{"formula": "CoK4P2", "sg": "R-3m, No. 166", "xc": "MACE-MPA-0 (machine-learned potential)", "cell volume V (hexagonal axes, Z = 3) [Å³]": 705.2}
{"formula": "EuB2O2S2", "sg": "C2/c", "xc": "r²SCAN", "cell volume (28 atoms) [Å³]": 478.8}
{"formula": "Ag2BeIBr3", "sg": "Cm, No. 8", "xc": "r²SCAN", "cell volume V [Å³]": 434.8, "number of formula units Z": 2}
{"formula": "Ga2IBr", "sg": "C2/m, No. 12", "xc": "rev-vdW-DF2", "volume of the conventional unit cell [Å³]": 558.2, "number of formula units Z": 4, "volume per atom [Å³]": 34.88}
{"formula": "cubic RuSrO3", "xc": "GGA-PBEsol", "cell volume (5 atoms) [Å³]": 59.87}
{"formula": "In2CdGeAs4", "sg": "I-42m, No. 121", "xc": "r²SCAN", "cell volume (16 atoms) [Å³]": 430.2, "volume per atom [Å³]": 26.89}
{"formula": "SrIrO4", "sg": "C2/c", "xc": "r²SCAN", "unit cell volume [Å³]": 361.2, "number of atoms in the cell": 24, "volume per atom [Å³]": 15.05}
{"formula": "Hf8O13", "sg": "R-3, No. 148", "xc": "vdW-DF2", "unit cell volume (hexagonal axes) [Å³]": 941.7, "number of formula units Z": 3}
{"formula": "cubic ZrP", "xc": "LAK", "cell volume V (8 atoms) [Å³]": 151.6}
{"formula": "AlGaAsSb", "sg": "R3m, No. 160", "xc": "GGA-PBEsol", "cell volume (hexagonal axes) [Å³]": 308.8, "number of atoms in the cell": 12}
{"formula": "PdSrGe3", "sg": "Fmm2, No. 42", "xc": "PET-MAD-S 1.6 (machine-learned potential)", "unit cell volume (20 atoms) [Å³]": 413.8}
{"formula": "PtPbSeTe", "sg": "P4/mmm", "xc": "GGA-PBEsol", "cell volume V (Z = 1) [Å³]": 95.74}
{"formula": "Fe3LiNa2O6", "sg": "C2/m, No. 12", "xc": "MACE-MPA-0 (machine-learned potential)", "unit-cell volume [Å³]": 258.5, "number of atoms in the cell": 24}
{"formula": "Pb2Hg2AsP2Sb", "sg": "C2, No. 5", "xc": "r²SCAN", "remark": "doubtful: two programs disagree under PBEsol", "unit cell volume [Å³]": 479.6, "number of formula units Z": 2}
{"formula": "MnLiPO5", "sg": "C2, No. 5", "xc": "r²SCAN+U", "cell volume V [Å³]": 342.4, "number of atoms in the cell": 32, "volume per atom [Å³]": 10.70}
{"formula": "high-temperature BaSiO3", "xc": "CHGNet 0.3.0 (machine-learned potential)", "cell volume V [Å³]": 335.9, "number of atoms in the cell": 20}
{"formula": "Ni3Sr2", "sg": "P-3m1, No. 164", "xc": "GGA-PBE", "cell volume (5 atoms) [Å³]": 127.3}
{"formula": "Sc2MgCAs", "sg": "P4/mmm, No. 123", "xc": "optB86b-vdW", "unit cell volume (Z = 1) [Å³]": 83.86}
{"formula": "TiZrS4", "sg": "P21/m, No. 11", "xc": "MACE-MPA-0 (machine-learned potential)", "conventional cell volume [Å³]": 233.5, "number of formula units Z": 2, "volume per atom [Å³]": 19.46}
{"formula": "U2RbKO6", "sg": "Fm-3m, No. 225", "xc": "PBEsol+U", "volume of the unit cell [Å³]": 643.8, "number of atoms in the cell": 40}
{"formula": "Ca4P2O", "sg": "I4/mmm", "xc": "rev-vdW-DF2", "unit cell volume (Z = 2) [Å³]": 303.4, "volume per atom [Å³]": 21.67}
{"formula": "Mo3Cu", "sg": "Immm", "xc": "HSE", "cell volume [Å³]": 117.7, "number of atoms in the cell": 8}
{"formula": "NbSrNO2", "sg": "I4cm, No. 108", "xc": "r²SCAN", "unit cell volume [Å³]": 268.3, "number of formula units Z": 4}
{"formula": "MnCs2P4O12", "sg": "P21/c, No. 14", "xc": "r²SCAN+U", "cell volume V [Å³]": 1205, "number of formula units Z": 4}